| Compound | Symmetry | Case | Method | Remark | Result |
|---|---|---|---|---|---|
| tetragonal Ba3Ni2O6 | #139 | -0.8% biaxial strain in the (100) plane | PBEsol | - | theoretical band gap 0.00 eV |
| triclinic CsSr3Mg7Al9N16 | #1 | - | r2SCAN | - | volume 12.5 Å³ per atom |
| tetragonal ZrS | #129 | - | vdW-DF3-opt1 | - | density of states within about 0.4 eV of the Fermi level 0.608 states/eV per atom |
| orthorhombic Sc3N2S | #71 | - | PBEsol | - | bulk modulus 159 GPa |
| orthorhombic Cu2GeS3 | #44 | - | PET-OMAD-S (machine-learned potential) | - | volume 17.9 Å³ per atom |
| monoclinic ordered WAl0.5Ga0.5S4 | #8 | +4.5% shear strain between [010] and [100] | HSE06 | - | theoretical smallest direct gap 1.027 eV |
| monoclinic Bi3O4Cl | #15 | - | LAK | - | formation energy -1.39 eV per atom |
| monoclinic C6H18Cl4P2Si | #14 | - | TASK | doubtful | electron effective mass 2.66 electron masses |
| InSe monolayer in contact with IrTe2 | - | - | r²SCAN+rVV10 | - | work function of the contact 5.11 eV |
| rhombohedral RbRu2O8 | #166 | - | HSE06 | - | sizes of the largest moments within atomic spheres (Ru) 0.21 μB |
| chalcopyrite ZnGeP2 | #122 | Ge antisite on the Zn site (GeZn) | r²SCAN with HSE06 band edges | - | transition level above valence band (+2/+1) 1.09 eV; transition level below conduction band (+2/+1) 0.80 eV; transition level above valence band (+1/0) 1.38 eV; transition level below conduction band (+1/0) 0.51 eV |
| L12 LaPd3 | #221 | (1 0 0) facet, top layer half a layer of Pd, then LaPd | r2SCAN | - | tensile surface stress averaged over directions 0.2 N/m |
| monoclinic BeCd3Se2Te2 | #5 | - | r2SCAN | - | hole mass (harmonic mean over directions) 0.278 m_e; shear modulus (Hill average) 19.72 GPa; Young's modulus (Hill average) 52.30 GPa; highest zone-centre vibration of the computed cell 451.2 cm⁻¹; energy of mixing from Be2SeTe and Cd2SeTe in the I-42d structure 18.20 meV/atom; Poisson's ratio (Hill average) 0.326 |
| hexagonal LaIrAs | #194 | - | r2SCAN | - | states at the Fermi level 0.98 per eV per atom |
| orthorhombic Zr2CoZn | #38 | - | r2SCAN | - | plasma frequency 2.56 eV; rms Fermi velocity 2.18 ×10⁵ m/s; resistivity times mean free path 18.2 ×10⁻¹⁶ Ω m²; lowest plasma frequency 1.95 eV; highest plasma frequency 3.10 eV; resistivity times mean free path along best axis 13.3 ×10⁻¹⁶ Ω m² |
| fluorite-type PtSn2 | #225 | -2.4% biaxial strain in the (110) plane | PBEsol | - | lowest optical phonon at the zone centre (negative if imaginary) 124.1 cm⁻¹ |
| L12-ordered CoNi3 | - | - | r2SCAN | - | permittivity at 633 nm (ε1) -15; permittivity at 633 nm (ε2) 22 |
| orthorhombic DyCoGe | #62 | - | r2SCAN | - | field gradient Vzz (Co) -5.19 ×10²¹ V/m²; field gradient's asymmetry (Co) 0.62; quadrupole coupling size (Co) 52.8 MHz; highest NQR line (Co) 10.8 MHz; field gradient Vzz (Ge) -4.21 ×10²¹ V/m²; field gradient's asymmetry (Ge) 0.58 |
| 6H-perovskite Ba3HoRu2O9 | - | - | r2SCAN | 4f levels left out; 4f moments left out | gap slope with pressure 16.7 meV/GPa; theoretical gap slope with log volume -2.23 eV; log moment slope with log volume 0.14; hydrostatic bulk modulus 133 GPa |
| amorphous Si–B–O (24.6 at.% Si, 10.5 at.% B and 64.9 at.% O) | - | - | r2SCAN | a learned potential made the glass | static dielectric constant 3.69 |
| tetragonal SmPd2Ge2 | #139 | - | r2SCAN | - | highest phonon frequency 259 cm-1; mean phonon frequency 133 cm-1; Debye temperature of the mean phonon frequency 254 K; widest phonon gap 25 cm-1; zero point energy 24.7 meV/atom; isochoric specific heat at 298 K 0.236 J/(g K) |
| hexagonal ZrTaN2 | #194 | - | r2SCAN | - | volume 11.2 Å³ per atom |
| tetragonal ZnNi2F6 | #136 | at 300 K | r²SCAN+U | - | median free path (heat carriers) 22 nm; median speed (heat carriers) 2.9 km/s; median lifetime (heat carriers) 6.7 ps |
| tetragonal K2PuO4 | #139 | - | r²SCAN+U | - | sizes of spin moments (with spin-orbit coupling, Pu) 1.69 μB |